DFT results

trigonal ZrPbN2 (P3m1); PBE+D3(BJ); unit-cell volume: 78.23 Å³; number of atoms in the cell: 4
trigonal AlGa4In3Se8 (P3m1); MACE-MPA-0+D3(BJ) (machine-learned potential); unit-cell volume: 425.8 Å³; number of formula units Z: 1
monoclinic In5Y4Se3 (C2/m); PBEsol; unit-cell volume (24 atoms): 577.8 Å³; volume per atom: 24.07 Å³
Nd3ON2 (Immm); r2SCAN; unit-cell volume: 200.2 Å³; number of atoms in the cell: 12
orthorhombic CrSiO3 (Pnma); r2SCAN+U; unit-cell volume: 219.6 Å³; number of formula units Z: 4
monoclinic VInO3 (C2); r2SCAN+U; unit-cell volume: 939.2 Å³; number of atoms in the cell: 80; volume per atom: 11.74 Å³
triclinic W11HfSc7SbO48 (P1); r2SCAN; unit-cell volume (Z = 1): 1250 Å³
tetragonal HgBaF4 (P4/mmm); LDA; unit-cell volume: 96.04 Å³; number of atoms in the cell: 6
tetragonal ScYO3 (I4/mcm); PBEsol; unit-cell volume (Z = 4): 242.6 Å³; volume per atom: 12.13 Å³
trigonal Sn8AuNi7 (P-3m1); HSE06; unit-cell volume: 281.1 Å³; number of formula units Z: 1; volume per atom: 17.57 Å³
orthorhombic GaFe2N3 (Imm2); PBE; unit-cell volume: 123.4 Å³; number of formula units Z: 2
monoclinic Pt3DySi2 (C2/m); r2SCAN; unit-cell volume: 600.1 Å³; number of atoms in the cell: 36